K2DySbTe4 in P2/m by r2SCAN+rVV10 (remark: 4f levels left out) -> energy above the hull (EAH) 3 meV/atom, ρ 5.18 g/cm³, energy of formation including the spin-orbit interaction -1.117 eV atom⁻¹
Sr2Sc3InO8 in Cm, +2.25% biaxial (100) strain at constant perpendicular cell length by r2SCAN+SOC -> E_strain 13.70 meV/atom, average of the two in-plane principal stresses (tension taken as positive) 7.246 GPa
YIrB in P-6m2 by DFT (r2SCAN) -> Ir–B nearest-neighbor distance 2.11 Å, Y–B nearest-neighbor distance 3.02 Å
Li (110)/LaScO3 (010) stack by r2SCAN+rVV10 -> interface distance d_int 0.76 Å
PtInSi in P4/nmm by DFT (r2SCAN) (remark: metallic, and in good metals electrons carry most of the heat) -> K/μ 3.92, longitudinal sound velocity 4.22 km/s, transverse sound velocity 1.84 km/s, average sound velocity 2.08 km/s, ΘD 234 K, amorphous limit of the lattice thermal conductivity 0.63 W m⁻¹ K⁻¹
Ti3PdAl2 in Cmmm by DFT (r2SCAN) -> electric field gradient Vzz at Pd -8.46 ×10²¹ V/m², quadrupole asymmetry parameter for palladium 0.38, Pd NQCC (absolute value) 135 MHz, frequency of the uppermost Pd NQR line 39.4 MHz, electric field gradient Vzz at Al -2.19 ×10²¹ V/m², quadrupole asymmetry parameter for aluminum 0.00
La3Pt8Sb in R3m by DFT (r2SCAN) -> smallest platinum–platinum separation d_min 2.70 Å, Pt–Sb nearest-neighbor distance 2.70 Å, La–Pt nearest-neighbor distance 3.03 Å
Na4RhPu3S8 in R-3m by DFT (r2SCAN) -> formation enthalpy -1.62 eV atom⁻¹
HgNbSe3 in P21 by r2SCAN+rVV10 -> net magnetic moment μ 0.00 μB/atom
Sr2Pd5P2 in P4/mmm by DFT (r2SCAN) -> shear modulus 41.0 GPa, Young modulus 108 GPa, Poisson's ratio 0.32, ρ 7.91 g/cm³, bulk modulus 101 GPa, universal elastic anisotropy index 0.25
La2In5Sn in Pbam by DFT (r2SCAN) -> electric field gradient Vzz at La 1.16 ×10²¹ V/m², quadrupole asymmetry parameter for lanthanum 0.17, La NQCC (absolute value) 5.78 MHz, frequency of the uppermost La NQR line 1.23 MHz, electric field gradient Vzz at Sn 21.8 ×10²¹ V/m², quadrupole asymmetry parameter for tin 0.12
CaAgIn2 in R3m by DFT (PBEsol) -> mean density of states in a window of roughly ±0.2 eV centred on EF 0.381 states/eV per atom, ⟨vF⟩ 7.549 10⁵ m/s, arithmetic mean of the Voigt and Reuss shear moduli 19.35 GPa, polycrystalline Young's modulus (Hill) 50.82 GPa, C11 89.69 GPa, C12 46.58 GPa
C15 YNi2 (100) on cubic LiCl (100) by r2SCAN+rVV10 -> shortest interatomic distance across the interface 2.76 Å, interfacial dipole shift 0.819 eV
CaGa4Al2 in Cmcm by DFT (r2SCAN) -> density of states at the Fermi energy 0.30 per eV per atom
Fe2CoGa in P4/mmm by DFT (r2SCAN) -> net magnetic moment μ 1.72 μB/atom [experiment: Fe2CoGa (L2_1, Fm-3m): saturation moment per atom 1.27 μB]
Ti5Te8 in C2/m by hybrid DFT (HSE06) -> mean density of states in a window of roughly ±0.4 eV centred on EF 0.505 states/eV per atom
V6MnRh in Amm2 by r2SCAN + spin-orbit coupling -> Rh orbital moment for magnetization along the b axis 0.009 μ_B, μ_orb of Rh (spins ∥ a) 0.008 μ_B
(001)-oriented SmSF surface in P4/nmm, S termination above Sm by DFT (r2SCAN) -> surface formation energy 0.58 J m⁻²
TiNb4B6 in Cmmm by DFT (r2SCAN) -> atomic volume 10.6 A^3/atom
Li2AgSb in F-43m by DFT (r2SCAN) -> K/μ 2.08, longitudinal sound velocity 3.84 km/s, transverse sound velocity 2.08 km/s, average sound velocity 2.32 km/s, ΘD 263 K, amorphous limit of the lattice thermal conductivity 0.65 W m⁻¹ K⁻¹
In2SiO5 in Pnnm by Boltzmann equation in r2SCAN -> wave-like tunneling fraction of the lattice thermal conductivity at 300 K from the Boltzmann transport equation with r2SCAN 4.40 %, ratio of maximum to minimum directional lattice thermal conductivity at 300 K from the Boltzmann transport equation with the r2SCAN functional 1.59, smallest principal value of the lattice thermal conductivity tensor at 300 K calculated with the r²SCAN functional 4.60 W m⁻¹ K⁻¹, mean fractional phonon linewidth at T = 300 K from r²SCAN Boltzmann transport calculations 1.62 %, Tr(κL)/3 at 300 K from DFT (r2SCAN) and the Boltzmann transport equation 6.36 W m⁻¹ K⁻¹
I4/mcm W5Si3(110) on Fm-3m Ca(110) by r2SCAN+rVV10 -> separation work 2.25 J m⁻², shortest interatomic distance across the interface 2.93 Å, work function of W5Si3 minus that of Ca 1.81 eV
KCuAl2Cl8 in R-3 by r2SCAN+rVV10 -> formation enthalpy -1.73 eV atom⁻¹
Ca2B2O5 in P21/c by DFT (r2SCAN) -> single-axis rms displacement u_rms (Ca, 0 K) 0.047 Å, single-axis rms displacement u_rms (B, 0 K) 0.054 Å, single-axis rms displacement u_rms (O, 0 K) 0.060 Å